First-principles data

Calculations on W₆MoTa (Cmmm) with PET-OMat-S (machine-learned potential) yield a volume of the conventional unit cell of 261.3 Å³, a number of atoms in the cell of 16 and a volume per atom of 16.33 Å³.
With PBE, we obtain for KBS₂ (R3m) a volume of the conventional unit cell (hexagonal axes) of 244.9 Å³ and a number of atoms in the cell of 12.
Calculations on Cu₄Ca₃Ge₄ (Immm) with r2SCAN yield a volume of the conventional unit cell (22 atoms) of 396.7 Å³.
Calculations on Er₂Ba₃P₄S₁₆ (Pbcn) with optB86b-vdW yield a volume of the conventional unit cell of 2432 Å³ and a number of formula units Z of 4.
With PET-OMat-S (machine-learned potential), we obtain for Co₂NiS₄ (Fd3̄m) a volume of the conventional unit cell of 814.5 Å³ and a number of atoms in the cell of 56.
With LDA, we obtain for Sb2O3 (Fd-3m) a volume of the conventional unit cell of 1291 Å³, a number of atoms in the cell of 80 and a volume per atom of 16.14 Å³.
With PBE, we obtain for FeK₂Cl₆ (Fm3̄m) a volume of the conventional unit cell (Z = 4) of 961.6 Å³.
Calculations on Au₄MnHf (C2/m) with r2SCAN yield a volume of the conventional unit cell (Z = 2) of 212.4 Å³.
With r2SCAN+D3(BJ), we obtain for SbS₂H (R3m) a volume of the conventional unit cell (hexagonal axes, Z = 3) of 190.0 Å³ and a volume per atom of 15.84 Å³.
With r2SCAN+rVV10, we obtain for TiAg₄Se₄ (I4̄2m) a volume of the conventional unit cell (Z = 2) of 437.0 Å³ and a volume per atom of 24.28 Å³.
Calculations on ReEuBa₂O₆ (Fm3̄m) with r2SCAN yield a volume of the conventional unit cell of 614.8 Å³ and a number of atoms in the cell of 40.
With HSE06+D3, we obtain for AuSeBr (P21/m) a volume of the conventional unit cell of 145.4 Å³, a number of atoms in the cell of 6 and a volume per atom of 24.23 Å³.